First-principles data

- AcGaSe$_2$ in P2$_1$/m: r2SCAN+rVV10 shifted to the HSE06 gap theoretical onset above band gap 0.28 eV, onset of direct absorption at 10 per μm 2.72 eV, direct absorption at 589 nm 0.00 per μm, efficiency of an ideal solar cell 0.5 μm thick by direct absorption 10.0 %
- manganese antimonate in C2/m: r2SCAN+U mean Bader basin volume (Mn) 9.2 Å³, mean Bader basin volume (Sb) 9.5 Å³, mean Bader basin volume (O) 13.1 Å³
- VCrGe2 in P21/m: r²SCAN energy of formation -0.06 eV/atom
- SrCa$_3$Se$_4$ in Cmmm, at a temperature of 600 K: r2SCAN+rVV10 cubic forces at classical thermal displacements percent of harmonic 26, four phonon percent of heat carrying phonons scattering 18, tunnelling percent of conductivity 6
- Tl2Pt2O7 in Fd-3m: r²SCAN shear modulus 93.4 GPa, Young's modulus 242 GPa, Poisson ratio 0.30, density 11.4 g/cm³, hydrostatic bulk modulus 199 GPa, universal anisotropy index 0.00
- RbNpO4 in P21/c: r²SCAN mean Bader charge (Rb) 0.90 e, mean Bader charge (Np) 2.95 e, mean Bader charge (O) -0.96 e
- germanium ditelluride in C2/c, (100) face, Te-terminated, with Ge beneath: r2SCAN+rVV10 tensile surface stress averaged over directions 0.0 N/m
- Sc$_2$Zr$_2$C$_3$Cl$_2$ in P$\bar{3}$m1: r2SCAN+rVV10 net moment 0.00 μB/atom